## Cs2TlAlF6 (111) (Fm-3m, No. 225)
band alignment in G0W0 (on r2SCAN's bands) results
E_vac − E_VBM (G0W0, lowest-energy surface): 7.93 eV
EA (G0W0, most stable surface): -1.04 eV

## BeInAlTe4 (100) (I-4, No. 82)
band alignment in G0W0 (on r2SCAN's bands) results
E_vac − E_VBM (G0W0, lowest-energy surface): 6.81 eV
EA (G0W0, most stable surface): 4.69 eV

## ordered ZnTe0.5Se0.5 (11-20) (R3m, No. 160)
band alignment in G0W0 (on r2SCAN's bands) results
E_vac − E_VBM (G0W0, lowest-energy surface): 6.13 eV
surface EA (G0W0): 4.25 eV

## T2-MgAl2C2 (0001)
band alignment in G0W0 (on r2SCAN's bands) results
E_vac − E_VBM (G0W0, lowest-energy surface): 4.61 eV
EA (G0W0, most stable surface): 1.82 eV

## GeAs4S8 (100) (F-43m, No. 216)
band alignment in G0W0 (on r2SCAN's bands) results
E_vac − E_VBM (G0W0, lowest-energy surface): 6.07 eV
surface EA (G0W0): 4.59 eV

## AcGaO3 (110) (Pm-3m, No. 221)
band alignment in G0W0 (on r2SCAN's bands) results
remark: about 1.2 eV less on a face of like energy
E_vac − E_VBM (G0W0, lowest-energy surface): 7.84 eV
surface EA (G0W0): 2.23 eV